First-principles data

At the PBEsol+DMFT level, W2Co2Ni3 (Cmmm) shows a Sommerfeld constant of 55.153 mJ/(mol K²).
According to PBEsol+DMFT, Ca2Ni6SiC (R-3m) has a Sommerfeld constant of 16.54 mJ/(mol K²).